DFT results

| Compound | Space group | System | Method | Coefficient of the T-linear term in the electronic heat capacity [mJ/(mol K²)] |
|---|---|---|---|---|
| rhombohedral V₂S₃ (vanadium(III) sulfide) | R3̄c | under 4 GPa pressure | PBEsol+DMFT | 5.370 |